We ran DFT-PBEsol on Cs2MnS2 (space group Ibam, No. 72) and found that its cell volume is 633.8 Å³ and its number of atoms in the cell is 20. When Sn2ZnO3 (space group P-3m1) is calculated with SevenNet-l3i5 (machine-learned potential), the unit cell volume (Z = 1) is 84.08 Å³. We ran r2SCAN+rVV10 on Na2C2O4 (space group P21/c, No. 14) and found that its unit cell volume is 181.9 Å³, its number of formula units Z is 2 and its volume per atom is 11.37 Å³. When SrRu2SiP (space group I4mm) is calculated with DFT-r2SCAN, the conventional cell volume is 180.6 Å³ and the number of atoms in the cell is 10. We ran EAM (force field) on MoW5 (space group Cmmm) and found that its cell volume V (Z = 2) is 190.5 Å³. When RbNi4S4 (space group Cmmm, No. 65) is calculated with r2SCAN+rVV10, the cell volume V is 370.1 Å³ and the number of atoms in the cell is 18. When Cr9Ru4 (space group R-3m, No. 166) is calculated with DFT-r2SCAN, the conventional cell volume (hexagonal axes, Z = 3) is 481.6 Å³. When Al3InN4 (space group P-43m) is calculated with SevenNet-l3i5 (machine-learned potential), the conventional cell volume is 94.13 Å³, the number of formula units Z is 1 and the volume per atom is 11.77 Å³. We ran DFT-r2SCAN on Ni2In-type Co2Ge and found that its volume of the unit cell (6 atoms) is 69.06 Å³. We ran PET-OMAD-S (machine-learned potential) on TaNb5C6 (space group Pmm2) and found that its cell volume (Z = 1) is 135.8 Å³. We ran MACE-MPA-0 (machine-learned potential) on Mn5Cr3Co4Ge4 (space group P-43m, No. 215) and found that its unit-cell volume is 192.0 Å³ and its number of atoms in the cell is 16. When Fe2Ni2Tl (space group R-3m, No. 166) is calculated with TM, the cell volume (hexagonal axes) is 195.7 Å³ and the number of atoms in the cell is 15.